Computed values

Compound  Space group  Case  Theory  Remark  Result  lab value
boron nitride  F$\bar{4}$3m  uniaxial [110] strain of +2.4%, laterally clamped  PBE  -  static dielectric constant 7.1  unstrained BN (cubic, F-43m): static permittivity = 7.1 (300 K, IR reflectivity)
α-Ta2C  P-3m1  -  PET-OMat-S (machine-learned potential)  -  formation energy -0.63 eV/atom  formation enthalpy = -210 kJ/mol, or -0.72 eV/atom (298.15 K)
TeSeO$_{4}$  Cc  -  HSE06  -  computed least direct gap 4.87 eV  -
Rb2Mg2AsP  Amm2  -  HSE06  -  computed band gap 1.73 eV  -
AlYScN$_{3}$  P3m1  -  PBEsol  doubtful: the gap is so narrow that the bands may be inverted  electron effective mass 0.27 m_e  -
Hf3ZrC2N2  Pm  -  PBEsol  -  mean distance from C to its 6 nearest neighbours 2.276 Å  -
GaAgRb$_{2}$F$_{6}$  Fm$\bar{3}$m  -  HSE06  -  computed least direct gap 4.58 eV; density 4.66 g/cm³; energy above competing phases -26 meV/atom  -
FeLi$_{3}$P$_{2}$  Pn$\bar{3}$m  -  PBE  -  magnetic moment 0.00 μB/atom  -
CsZnSiTe3  C2/m  -  PBEsol  -  formation energy -0.48 eV/atom  -
PtPdLi$_{2}$H$_{2}$  Pmmm  -  r2SCAN  -  density 8.93 g/cm³; energy above competing phases 21 meV/atom; cohesive energy 3.39 eV/atom; states at Fermi level 0.20 per eV per atom  -
hexagonal lithium phosphide  -  under biaxial strain of +1% in the (11$\bar{2}$0) plane  HSEsol  -  computed band gap 1.24 eV  -
tin(II) telluride  R3m  -  r²SCAN+rVV10  -  density 6.40 g/cm³; energy above competing phases -56 meV/atom; cohesive energy 3.27 eV/atom  SnTe (Fm-3m): cohesive energy = 568 kJ/mol, or 2.94 eV per atom (heats of formation); SnTe (cubic, Fm-3m): density = 6.45 g/cm³